Simulation summary

[DFT (r2SCAN)] Sn₄S₃Te [Amm2], (100)-plane biaxial strain: -0.8%: longest S bond length in the first coordination shell = 3.318 Å